ordered Hf$_{0.5}$Zr$_{0.5}$Fe$_{2}$ (space group F$\bar{4}$3m) | r²SCAN | volume of the unit cell 352.6 Å³ | number of atoms in the cell 24
GaN (gallium nitride) | GGA-PBEsol | conventional cell volume (Z = 2) 45.49 Å³
Cu$_{5}$Si (pentacopper silicide) (space group P$\bar{6}$2m) | MACE-MPA-0 (machine-learned potential) | volume of the unit cell (6 atoms) 71.53 Å³ | volume per atom 11.92 Å³
TaMn2 (space group P63/mmc) | r²SCAN | unit-cell volume 171.0 Å³ | number of atoms in the cell 12 | volume per atom 14.25 Å³
Y$_{2}$AgGa (space group P2$_{1}$/m) | r²SCAN | volume of the unit cell (8 atoms) 195.1 Å³ | volume per atom 24.39 Å³
L12 NiPt3 (space group Pm-3m) | r2SCAN+rVV10 (remark: doubtful) | volume of the unit cell 56.51 Å³ | number of formula units Z 1
Ra$_{2}$LaSbO$_{6}$ (space group Fm$\bar{3}$m) | r²SCAN | cell volume V (40 atoms) 667.2 Å³
ZrIBr (space group P21/m) | PBE+D3 | unit-cell volume (12 atoms) 339.0 Å³
Ba$_{3}$Al$_{3}$Si$_{2}$Ge (space group R32) | r²SCAN | unit cell volume (hexagonal axes, Z = 3) 756.2 Å³
C$_{32}$H$_{16}$I$_{2}$N$_{8}$Sn (space group P$\bar{1}$) | r2SCAN+rVV10 | cell volume V (Z = 1) 685.0 Å³
VFeCoGa (space group F$\bar{4}$3m) | GGA-PBEsol | unit cell volume 181.7 Å³ | number of formula units Z 4
CsRbSnBr6 (space group F-43m) | revTPSS | volume of the unit cell (Z = 4) 1328 Å³